{"formula": "SnSiSe3", "sg": "P21/c", "xc": "r2SCAN+rVV10", "me* [mₑ]": 0.55}
{"formula": "NaCuScCl5", "sg": "C2/c", "xc": "DFT (r2SCAN)", "me* [mₑ]": 1.80}
{"formula": "SnGa4S7", "sg": "Pc", "xc": "DFT (r2SCAN)", "me* [mₑ]": 0.38}
{"formula": "ZnGa2SnO6", "sg": "R3", "xc": "DFT (r2SCAN)", "me* [mₑ]": 0.23}
{"formula": "C16H11N3", "sg": "P-1", "case": "at 3 GPa", "xc": "DFT-LDA", "me* [mₑ]": 3.99}
{"formula": "KLiCdO2", "sg": "P3m1", "xc": "MVS", "me* [mₑ]": 0.38}
{"formula": "Ca2ScBiO6", "sg": "Fm-3m", "xc": "DFT (PBEsol)", "remark": "doubtful", "me* [mₑ]": 0.51}
{"formula": "InScGe2O7", "sg": "C2", "xc": "DFT (r2SCAN)", "me* [mₑ]": 0.38}
{"formula": "MgHCl", "sg": "P63/mmc", "xc": "GLLB-SC", "me* [mₑ]": 0.49}
{"formula": "GaSiAsS", "sg": "P3m1", "xc": "r2SCAN+rVV10", "me* [mₑ]": 0.48}
{"formula": "Rh2MoO6", "sg": "P42/mnm", "xc": "HSE06 with spin–orbit coupling", "me* [mₑ]": 0.77}
{"formula": "Rb2PbSn2Se4", "sg": "C2/m", "xc": "hybrid DFT (HSE06)", "remark": "doubtful", "me* [mₑ]": 0.31}
{"formula": "ZrVO4", "sg": "C2/m", "xc": "r2SCAN+U", "me* [mₑ]": 9.00}
{"formula": "C2H6N2O", "sg": "P212121", "xc": "r2SCAN+rVV10", "me* [mₑ]": 1.20}
{"formula": "langasite-type Sr3Fe3NbSi2O14", "xc": "r2SCAN+U", "me* [mₑ]": 14.00}
{"formula": "Ba2Al2O5", "sg": "P4/mmm", "case": "at 5 GPa", "xc": "hybrid DFT (HSE06)", "me* [mₑ]": 0.66}